Computed values

CoPSe (Pmn2$_{1}$) / r²SCAN / formation energy per atom: -0.5 eV/atom
In2AlTeSe2 (Cm) / r²SCAN+D3(BJ) / conduction-band effective mass: 0.16 m0
CrBa$_{2}$O$_{4}$ (P2$_{1}$/m) / HSE / calculated bandgap: 3.5 eV
AlSnCu (Ima2) / GGA-PBEsol / bulk modulus: 91 GPa
BiSn$_{2}$Zn$_{2}$P$_{2}$As (C2) / PET-MAD-S 1.6 (machine-learned potential) / formation energy per atom: -0.2 eV/atom
InAlP$_{2}$(001) with an Au$_{3}$In overlayer / r²SCAN / γ$_{int}$: 0.34 J m⁻²
AgYYbS$_{3}$ (C2/m) / r²SCAN / free-carrier plasma energy without interband screening: 0.70 eV / minimum unscreened plasma energy over polarizations: 0.47 eV / lowest plasmon energy: 17.24 eV / solar-weighted absorptance of an optically thick sample: 78 % / light transmittance τ$_{v}$ of a 10 nm layer: 78 % / bandwidth of hyperbolic dispersion: 0.00 eV
VTiO$_{4}$ (Pmc2$_{1}$), keeping the NbVO$_{4}$ lattice / GGA-PBEsol / electronic DOS in a window of about ±0.4 eV centered on the Fermi energy: 0.370 states/eV per atom / degree of spin polarisation around E$_{F}$: 88.99 % / Voigt–Reuss–Hill shear modulus: 48.17 GPa / Hill-averaged Young's modulus: 117.3 GPa / largest local spin magnetic moment μ$_{spin}$: 0.802 μB / ν (Hill average): 0.217
Fm-3m NbN(100) covered by Pm-3m SrMg(100) / r²SCAN+rVV10 / interface separation energy: 1.62 J m⁻² / shortest nearest-neighbor distance across the interface: 2.08 angstrom / work function of SrMg minus that of NbN: -0.21 eV
In$_{2}$Mg$_{3}$Cl$_{8}$ (C2/m) / r²SCAN+rVV10 / conduction-band mass along the layers: 1.9 m0 / DOS effective mass m$_{d}$* of the conduction band: 4.9 m0 / conduction band effective density of states N$_{c}$ at 300 K: 2.7e+20 cm⁻³ / energy difference between the first and second conduction bands: 0.02 eV / valence-band hole effective mass: 1.2 m0 / in-plane m$_{h}$*: 2.9 m0
AgCoHf$_{4}$ (P4/mmm) / GGA-PBEsol / net spin moment: 0.1 Bohr magnetons per atom
Ga5N3As2 (R3m) / r²SCAN / calculated bandgap: 0.0 eV
KGeO$_{6}$I (P312) / r²SCAN / formation energy per atom: -1.2 eV/atom
NiVAs$_{2}$ (Pnma) / r²SCAN / N(E$_{F}$): 0.41 per eV per atom
Y3Pt2AuIn3 (P-62m) / SevenNet-l3i5 (machine-learned potential) / Voigt–Reuss–Hill shear modulus: 22.53 GPa / Hill-averaged Young's modulus: 62.40 GPa / elastic constant C$_{11}$: 134.3 GPa / elastic constant C$_{12}$: 90.89 GPa / elastic constant C$_{13}$: 75.71 GPa / elastic constant C$_{33}$: 90.48 GPa
Au(001) on SnO2(110) (rutile structure) / r²SCAN+rVV10 (remark: this method failed a lab check: a work of adhesion's change between two substrates) / work of interfacial separation per unit area: 1.18 J m⁻² / work of adhesion (limited to the metal's work of cohesion): 1.18 J m⁻² / equilibrium wetting angle θ$_{eq}$: 98.9 deg
Ti$_{0.75}$Re$_{0.25}$ (P6$_{3}$/mmc), configurationally random alloy / r²SCAN (remark: The cell didn't keep the structure that is given, since the atoms of one kind of site moved 0.41 Å together, its atoms lie 0.40 Å (rms) from their sites and it was strained by 11%, so its values are those of a distorted form) / enthalpy of mixing: -198.6 meV atom⁻¹ / Ω (regular solution model): -1.059 eV per shared site / density: 8.50 g/cm³ / relative excess volume V^E/V$_{Vegard}$: -1.2 %
ordered GaTe$_{0.625}$S$_{0.375}$ (P3m1), Sb on the S site (site 2 of 3), substituted fraction x = 1/9 / rVV10 / substitution energy: 1.3 eV
Zn2Te3O8 (C2/c) / r²SCAN / pressure derivative of the highest mode frequency: 4.4 cm-1/GPa / mode Grüneisen parameter γ of the highest optical phonon: 0.27 / lowest mode gamma of vibrations at 50 cm-1 or higher: -0.8 / bulk modulus B: 46 GPa
MoSeS (P-3m1), Tm on Mo's site / r²SCAN+rVV10 with HSE06 band edges (remark: further charges may be stable) / no-phonon line energy for electron trapping by the defect in charge state 0: 1.02 eV / reorganization energy for electron capture by the q = 0 defect: 0.06 eV / photoluminescence peak energy for radiative recombination of a conduction-band electron with the defect in charge state 0: 0.96 eV / emission FWHM at 300 K for electron capture in charge state 0: 0.13 eV
AlZnBa$_{2}$ (R3m) / r²SCAN / electron-phonon resistivity at 300 K: 117 μΩ-cm
Sn$_{2}$KI$_{6}$ (C2/m) / r²SCAN+rVV10 / tin 5s density of states at the Fermi energy per eV per tin atom: 0.16 / tin 5p density of states at the Fermi energy per eV per tin atom: 0.078 / iodine 5p density of states at the Fermi energy per eV per iodine atom: 0.11
Al$_{2}$CuAg$_{2}$ (R-3m), neutral vacant Al site, 35-atom simulation cell / HSE / electronic DOS in a window of about ±0.4 eV centered on the Fermi energy: 0.265 states/eV per atom
AlSe, atomically thin sheet, +2% equibiaxial in-plane strain / rev-vdW-DF2 / minimum optical phonon frequency ω$_{min}$ at the Γ point (imaginary modes negative): 60.70 cm-1